Hf2TiN3 (space group P-3m1); r2SCAN meta-GGA; volume of the unit cell (6 atoms) 65.64 Å³
CuMn₅Pt₆ (space group C2/m, No. 12); MACE-MPA-0 (machine-learned potential) (remark: not the ground state); volume of the unit cell (Z = 2) 360.2 Å³
rhombohedral aluminium carbide (space group R3̄m, No. 166); HSE06 hybrid DFT; volume of the unit cell (hexagonal axes, Z = 3) 239.6 Å³
Hg(SeH)I (space group R3m); r2SCAN+rVV10; volume of the unit cell (hexagonal axes, Z = 3) 338.8 Å³
Bi₂O₂Se (bismuth oxyselenide) (space group I4/mmm, No. 139); r2SCAN+rVV10; volume of the unit cell (Z = 2) 183.4 Å³; volume per atom 18.34 Å³
Ga₂Au₂Co (space group P3m1, No. 156); r2SCAN meta-GGA; volume of the unit cell (5 atoms) 84.62 Å³
GeSi₃O₈ (space group Immm, No. 71); DFT (PBE); volume of the unit cell 205.4 Å³; number of formula units Z 2
HfZr2RuN2 (space group Amm2); DFT (PBEsol); volume of the unit cell 171.6 Å³; number of atoms in the cell 12
Be₂TeSe (space group I4̄2d, No. 122); r2SCAN meta-GGA; volume of the unit cell 316.6 Å³; number of formula units Z 4
rock-salt cadmium selenide; PBE+D3; volume of the unit cell (8 atoms) 184.2 Å³; volume per atom 23.02 Å³
CuMg₂Ca₂Se₅ (space group Imm2, No. 44); r2SCAN meta-GGA; volume of the unit cell (20 atoms) 444.6 Å³; volume per atom 22.23 Å³
CrPdCl₆ (space group P2/c, No. 13); r2SCAN+U; volume of the unit cell 386.6 Å³; number of formula units Z 2